Computed values

## MgRh₃B (space group No. 221)
DFT (r2SCAN) results
unit cell volume (5 atoms): 67.45 Å³

## NbRhAs2 (space group Pnma)
DFT (PBEsol) results
unit cell volume: 254.9 Å³
number of formula units Z: 4

## bcc cesium
DFT (PBE) results
cell volume (2 atoms): 233.3 Å³
volume per atom: 116.6 Å³

## Li₂Sm₂CS₂ (space group No. 166)
DFT (PBE) results
unit cell volume (hexagonal axes, Z = 3): 384.5 Å³
volume per atom: 18.31 Å³

## Fr₂KLaI₆ (space group No. 225)
DFT (PBEsol) results
unit cell volume: 2084 Å³
number of formula units Z: 4
volume per atom: 52.11 Å³

## Hf₂Fe₃Ge (space group No. 194)
DFT (r2SCAN) results
volume of the unit cell (Z = 2): 175.2 Å³
volume per atom: 14.60 Å³

## CaMgRb₂F₆ (space group No. 225)
DFT (PBE) results
unit-cell volume (40 atoms): 640.2 Å³

## BeTe (space group F-43m)
DFT (r2SCAN) results
unit cell volume: 181.2 Å³
number of formula units Z: 4

## InYZn (space group No. 189)
DFT (PBEsol) results
cell volume: 193.6 Å³
number of atoms in the cell: 9

## EuI₃O₉ (space group No. 14)
DFT (PBEsol) results
conventional cell volume (Z = 4): 754.8 Å³

## NaYbP₂S₆ (space group No. 2)
revPBE results
volume of the conventional unit cell: 502.6 Å³
number of formula units Z: 2

## CaGaTeBr₃ (space group No. 156)
r²SCAN+D3 results
unit cell volume (Z = 1): 195.2 Å³
volume per atom: 32.53 Å³